Simulation summary

Mg7MnAs4 (P-42m) by DFT (LDA) (remark: another spin order may be lower) → magnetic moment per formula unit 3.26 μB
PtCoNi6 (P4/mmm) by DFT-r2SCAN (remark: another spin order may be lower) → net moment 6.78 μB/formula unit
1T-manganese diselenide by rVV10 → net moment per formula unit 2.89 μB
Zr3TiO8 (Fmm2) by DFT-r2SCAN → net moment per formula unit 0.00 μB
intermetallic CaZn₂ (Imma, #74) by DFT-r2SCAN → total magnetic moment 0.00 μB per formula unit
Sr₁₅Cu₈Ir₈SbO₄₈ (P1, #1) by r²SCAN+U (remark: the magnetic order is undecided) → magnetic moment 7.00 μB per formula unit
YGe2VTe6 (Fdd2) by DFT-r2SCAN → net magnetic moment 0.00 μB per formula unit
Eu₄As₂O (I4/mmm, #139) by PBEsol+SOC → net magnetic moment 27.82 μB per formula unit
Nd₂Ti₂O₇ (neodymium dititanate) (I4/mmm, #139) by DFT-r2SCAN (remark: 4f moments left out) → magnetic moment per formula unit 0.00 μB
calcium lanthanum gallium antimonide (Ca₃LaGaSb₄) (Pca2₁, #29) by DFT-r2SCAN → magnetic moment per formula unit 0.00 μB
barium zinc beryllium oxide (BaZnBe₂O₄) (P6̄2c, #190) by DFT-r2SCAN → magnetic moment 0.00 μB/formula unit
intermetallic MnFe₃Co₄ (Im3̄m, #229) by DFT-r2SCAN → magnetic moment per formula unit 18.9 μB